DFT results

Sc4Sr3O9 (R3, No. 146) was studied in r²SCAN0, where its volume of the unit cell (hexagonal axes, Z = 3) equals 649.4 Å³. Within PET-OMat-S (machine-learned potential), CoFe6Mn (Pmm2, No. 25) is found to have a volume of the unit cell of 91.08 Å³ and a number of formula units Z of 1. Ti5GeC2N2 (R-3m) was studied in DFT-r2SCAN, where its volume of the unit cell (hexagonal axes, 30 atoms) equals 334.5 Å³. Within DFT-r2SCAN, ordered SrZr0.5Ti0.5O3 (I4/m, No. 87) is found to have a volume of the unit cell of 258.0 Å³, a number of atoms in the cell of 20 and a volume per atom of 12.90 Å³. AgBaNaGeSe4 (I-4, No. 82) was studied in r²SCAN+rVV10, where its volume of the unit cell (16 atoms) equals 434.4 Å³. LaYIr2B2N2 (P4mm) was studied in DFT-PBEsol, where its volume of the unit cell (8 atoms) equals 106.6 Å³. Within DFT-r2SCAN, Al4Cr (Im-3m, No. 229) is found to have a volume of the unit cell (Z = 2) of 181.6 Å³. Within DFT-PBEsol, W3Nb2Ta (P2/m, No. 10) is found to have a volume of the unit cell of 98.94 Å³ and a number of formula units Z of 1.